Computed values

| compound | symmetry | theory | result |
|---|---|---|---|
| LiScAs₂O₇ | #5 | DFT (r2SCAN) | Sc quadrupolar coupling constant CQ (absolute value) 9.19 MHz; highest NQR transition frequency for Sc 1.93 MHz; As-site Vzz 12.7 ×10²¹ V/m²; ηQ(As) 0.14; As quadrupolar coupling constant CQ (absolute value) 95.3 MHz; highest NQR transition frequency for As 47.8 MHz |
| HfTa₈Nb₂ | #12 | DFT (r2SCAN) | Nb quadrupolar coupling constant CQ (absolute value) 12.7 MHz; highest NQR transition frequency for Nb 2.11 MHz |
| Sc₃ZnO | #176 | DFT (r2SCAN) | Zn quadrupolar coupling constant CQ (absolute value) 0.844 MHz; highest NQR transition frequency for Zn 0.253 MHz; O-site Vzz -2.92 ×10²¹ V/m²; ηQ(O) 0.00; O quadrupolar coupling constant CQ (absolute value) 1.81 MHz; highest NQR transition frequency for O 0.542 MHz |
| RbLi₂IBr₂ | #11 | r2SCAN+rVV10 | Li quadrupolar coupling constant CQ (absolute value) 0.094 MHz; highest NQR transition frequency for Li 0.052 MHz; I-site Vzz -1.67 ×10²¹ V/m²; ηQ(I) 0.95; I quadrupolar coupling constant CQ (absolute value) 27.7 MHz; highest NQR transition frequency for I 7.39 MHz |
| CaPdCd | #62 | DFT (r2SCAN) | Pd quadrupolar coupling constant CQ (absolute value) 86.1 MHz; highest NQR transition frequency for Pd 23.3 MHz; Cd-site Vzz -4.32 ×10²¹ V/m²; ηQ(Cd) 0.04 |
| LaPdSb | #194 | r2SCAN+rVV10 | Sb quadrupolar coupling constant CQ (absolute value) 128 MHz; highest NQR transition frequency for Sb 38.3 MHz |
| Y₅Bi₄S | #87 | r2SCAN+rVV10 | S quadrupolar coupling constant CQ (absolute value) 1.90 MHz; highest NQR transition frequency for S 0.949 MHz |
| HfTa₂Ga₄ | #139 | DFT (r2SCAN) | Ta quadrupolar coupling constant CQ (absolute value) 2087 MHz; highest NQR transition frequency for Ta 447 MHz; Ga-site Vzz -8.37 ×10²¹ V/m²; ηQ(Ga) 0.21; Ga quadrupolar coupling constant CQ (absolute value) 34.6 MHz; highest NQR transition frequency for Ga 17.4 MHz |
| NaLi₂CuF₆ | #146 | DFT (r2SCAN) | Cu quadrupolar coupling constant CQ (absolute value) 0.891 MHz; highest NQR transition frequency for Cu 0.446 MHz |
| SrPd₂GaSn | #129 | DFT (r2SCAN) | Ga quadrupolar coupling constant CQ (absolute value) 12.8 MHz; highest NQR transition frequency for Ga 6.41 MHz; Sn-site Vzz 1.77 ×10²¹ V/m²; ηQ(Sn) 0.00 |
| SrCu₂O₃ | #65 | DFT (r2SCAN) | Cu quadrupolar coupling constant CQ (absolute value) 13.6 MHz; highest NQR transition frequency for Cu 7.17 MHz |
| ZrTiAuN | #63 | DFT (r2SCAN) | Ti quadrupolar coupling constant CQ (absolute value) 4.30 MHz; highest NQR transition frequency for Ti 0.900 MHz; N-site Vzz -0.62 ×10²¹ V/m²; ηQ(N) 0.90; N quadrupolar coupling constant CQ (absolute value) 0.306 MHz; highest NQR transition frequency for N 0.298 MHz |
| BaCu₂In₃ | #191 | DFT (r2SCAN) | Cu quadrupolar coupling constant CQ (absolute value) 3.58 MHz; highest NQR transition frequency for Cu 1.79 MHz; In-site Vzz -6.69 ×10²¹ V/m²; ηQ(In) 0.26; In quadrupolar coupling constant CQ (absolute value) 125 MHz; highest NQR transition frequency for In 20.7 MHz |
| Rb(NH3)2Br | C2/c | r2SCAN+rVV10 | N quadrupolar coupling constant CQ (absolute value) 3.65 MHz; highest NQR transition frequency for N 2.79 MHz; Br-site Vzz -3.52 ×10²¹ V/m²; ηQ(Br) 0.40; Br quadrupolar coupling constant CQ (absolute value) 26.3 MHz; highest NQR transition frequency for Br 13.5 MHz |
| SrRu₂B₂ | #139 | DFT (r2SCAN) | Ru quadrupolar coupling constant CQ (absolute value) 187 MHz; highest NQR transition frequency for Ru 56.1 MHz; B-site Vzz 1.82 ×10²¹ V/m²; ηQ(B) 0.00; B quadrupolar coupling constant CQ (absolute value) 1.79 MHz; highest NQR transition frequency for B 0.894 MHz |
| C₁₈H₂₂Cl₄N₁₀O₃Re₂ | #12 | r2SCAN+rVV10 | Cl quadrupolar coupling constant CQ (absolute value) 30.1 MHz; highest NQR transition frequency for Cl 15.1 MHz |
| La₂Mn₃CuGe₄ | #115 | DFT (r2SCAN) | Cu quadrupolar coupling constant CQ (absolute value) 0.875 MHz; highest NQR transition frequency for Cu 0.483 MHz |
| Ca₃Ni₆Si₂ | #229 | DFT (r2SCAN) | Ni quadrupolar coupling constant CQ (absolute value) 12.0 MHz; highest NQR transition frequency for Ni 6.14 MHz; Si-site Vzz 3.21 ×10²¹ V/m²; ηQ(Si) 0.00 |
| Ca2Ni4RuGe3 | P-4m2 | DFT (r2SCAN) | Ru quadrupolar coupling constant CQ (absolute value) 23.4 MHz; highest NQR transition frequency for Ru 7.02 MHz |
| MgGeF₆·6H₂O | #14 | r2SCAN+rVV10 | Ge quadrupolar coupling constant CQ (absolute value) 1.50 MHz; highest NQR transition frequency for Ge 0.229 MHz |
| ZnZrO₃ | #167 | DFT (r2SCAN) | Zr quadrupolar coupling constant CQ (absolute value) 3.40 MHz; highest NQR transition frequency for Zr 1.02 MHz; O-site Vzz 4.26 ×10²¹ V/m²; ηQ(O) 0.19; O quadrupolar coupling constant CQ (absolute value) 2.64 MHz; highest NQR transition frequency for O 0.785 MHz |
| CuScSnTe₃ | #62 | r2SCAN+rVV10 | Sc quadrupolar coupling constant CQ (absolute value) 5.42 MHz; highest NQR transition frequency for Sc 1.10 MHz; Sn-site Vzz 3.36 ×10²¹ V/m²; ηQ(Sn) 0.27 |
| TaVSi | P4/nmm | DFT (r2SCAN) | V quadrupolar coupling constant CQ (absolute value) 2.34 MHz; highest NQR transition frequency for V 0.500 MHz; Si-site Vzz -0.79 ×10²¹ V/m²; ηQ(Si) 0.00 |
| Sr₂PrSbO₆ | #14 | DFT (r2SCAN) | Sb quadrupolar coupling constant CQ (absolute value) 17.0 MHz; highest NQR transition frequency for Sb 4.50 MHz |